Simulation summary

GaSe (Pnnm) by an independent-particle absorption spectrum (r²SCAN, shifted to HSE06's gap) -> calculated height of the onset of absorption above the band gap 0.47 eV, birefringence at 589 nm 1.272, refractive index at 589 nm 3.88 [expt.: GaSe (phase not stated): size of the birefringence 0.376 (at 10600 nm), refractive index 2.94 (at 589 nm)]